DFT results

Within GW (G0W0 from PBEsol), scandium yttrium gallium nitride (ScYGaN3) (P3m1, No. 156) is found to have a calculated energy band gap of 1.60 eV.